Simulation summary

| formula | symmetry | theory | result |
|---|---|---|---|
| CeBeB | No. 189 | r²SCAN | volume per atom 15 Å^3/atom |
| CaIn2Se4 | No. 166 | HSE06 | calculated lowest direct bandgap 0.88 eV; crystallographic density D_x 4.52 g/cm³; decomposition energy (negative if stable) 23 meV/atom |